{"formula": "Mn₄Ir₃Ga", "sg": "Pmmm", "xc": "r²SCAN", "formation energy [eV per atom]": -0.39}
{"formula": "Cs₄K₂CuSi₂O₈", "sg": "P4₂/mnm", "xc": "r²SCAN", "effective density of valence states at 300 K [per cm³]": 9.4e+20, "distance to the next valence band of its spin [eV]": 0.00, "distance to the valence top of the other spin [eV]": 0.66}
{"formula": "CsCu₂TaS₄", "sg": "Ama2", "xc": "r2SCAN+rVV10", "formation energy [eV per atom]": -1.04}
{"formula": "Li₂SbTe", "sg": "Amm2", "xc": "GGA-PBEsol", "lowest optical phonon at the zone centre (negative if imaginary) [cm⁻¹]": 60.15}
{"formula": "RbNaCoMnSe₃", "sg": "P1̄", "xc": "r²SCAN", "formation energy [eV per atom]": -0.95}
{"formula": "Ni₇PdSi₈", "sg": "P1̄", "case": "(1̄11) facet", "xc": "r²SCAN", "remark": "on (−111), with the saddle 0.04 eV below the gas", "barrier to splitting gaseous H2O in r2SCAN [eV]": 0.00}
{"formula": "K₄Mo₅O₁₅(SeO₃)₂·2H₂O", "sg": "C2", "xc": "r2SCAN+SOC", "r2SCAN gap with the coupling [eV]": 3.13}
{"formula": "Y₆C₃Se₂", "sg": "C2/m", "xc": "r²SCAN", "field gradient Vzz (Se) [×10²¹ V/m²]": 0.26, "field gradient's asymmetry (Se)": 0.37}
{"formula": "PbSO3", "sg": "Pnma", "xc": "r²SCAN", "hole Frohlich coupling": 9.38, "mean longitudinal polar phonon [meV]": 37}
{"formula": "Ba8P3NBr4", "sg": "R-3m", "xc": "r2SCAN+rVV10", "nearest neighbours (Ba–N) [Å]": 2.91, "nearest neighbours (Ba–P) [Å]": 3.12, "nearest neighbours (Ba–Br) [Å]": 3.44}
{"formula": "CsCuBr3", "sg": "C2221", "case": "(011) surface, ending in half a plane of Br over CuBr, from the bulk band edges", "xc": "HSE", "surface electron affinity [eV]": 5.23}
{"formula": "Ni₂SbSe₂", "sg": "P6₃/mmc", "xc": "r2SCAN+rVV10", "bulk modulus [GPa]": 64}